Simulation summary

Cs2NaCl3 (space group Cmcm)
functional: r²SCAN
r2SCAN gap without the coupling: 5.60 eV

GaIBr (space group P1)
functional: r²SCAN
r2SCAN gap without the coupling: 2.29 eV

C16H8Br2F4N2 (space group P-1)
functional: r²SCAN
r2SCAN gap without the coupling: 3.39 eV